compound; symmetry; theory; result
Rb2Ni(SO4)2·6H2O Tutton salt; -; r²SCAN+U; effective mass of electrons along the crystallographic b axis 33 m_0
Cs3ScSe3; C2/m; r²SCAN+rVV10; "effective electron mass along a* 1.0 m_0; effective mass of electrons along the crystallographic c axis 3.7 m_0; effective mass of electrons along the crystallographic b axis 7.5 m_0"
RaPbTeO6; P312; DFT-r2SCAN; "in-plane (ab) electron effective mass 0.40 m_0; effective mass of electrons along the crystallographic c axis 0.60 m_0"
PdTiTeO6; P-31c; DFT-r2SCAN; "in-plane (ab) electron effective mass 7.4 m_0; effective mass of electrons along the crystallographic c axis 24 m_0"
Na2PaNp2Se6; C2/m; r²SCAN+rVV10; "effective mass of electrons along the crystallographic b axis 1.4 m_0; me* (15° from [10−1]) 1.5 m_0; me* (14° from [101]) 1.5 m_0"
Cs2AgP; Cmcm; r²SCAN+rVV10; "effective mass of electrons along the crystallographic b axis 0.35 m_0; effective mass of electrons along the crystallographic c axis 0.38 m_0; effective electron mass in the a direction 0.53 m_0"
CaSmCuO3Cl; P4/nmm; DFT-r2SCAN; in-plane (ab) electron effective mass 0.70 m_0
Sr5Al2As6; Pbam; r²SCAN+rVV10; "effective mass of electrons along the crystallographic b axis 0.27 m_0; effective mass of electrons along the crystallographic c axis 0.29 m_0; effective electron mass in the a direction 1.1 m_0"